First-principles data

According to DFT (LDA), L12 ZrIr₃ [Pm-3m] (+3% equibiaxial strain in (001)) has a theoretical energy band gap of 0.00 eV.

At the DFT (PBEsol) level, monoclinic NiCu₂Al [P2/m] shows a theoretical energy band gap of 0.00 eV.

According to hybrid DFT (HSE06), Ra2SrF6 [I4/mmm] has a theoretical energy band gap of 7.87 eV.

According to r2SCAN+rVV10, tetragonal Rb₂TeI₂Br₄ [I4/m] has a theoretical energy band gap of 1.86 eV.

At the PBE+U level, monoclinic CoFeO₂ [C2/m] shows a theoretical energy band gap of 1.67 eV.

At the hybrid DFT (HSE06) level, tetragonal Li₂HgS₂ [P-4m2] shows a theoretical energy band gap of 1.96 eV.

According to DFT (r2SCAN), tetragonal BaPt₃Ge [P4mm] has a theoretical energy band gap of 0.00 eV.

According to DD-r2SCANH with spin-orbit coupling, rhombohedral Tl₂(C₃H₆)(B₁₂H₁₂) [R3] has a theoretical energy band gap of 6.05 eV.